At the PBEsol level, ZnBi$_{2}$O$_{4}$ (zinc bismuth oxide) in C2/m shows a mean atomic volume of 14.9 Å^3/atom. According to rVV10, VSe$_{2}$ (vanadium selenide) in P6$_{3}$mc has a mean atomic volume of 21.0 Å^3/atom. At the HSE06 level, NbTiSi (niobium titanium silicide) in Fmmm shows a mean atomic volume of 15.7 Å^3/atom. According to r2SCAN+rVV10, Rb2PaUSe4 in P2/m has a mean atomic volume of 30.9 Å^3/atom.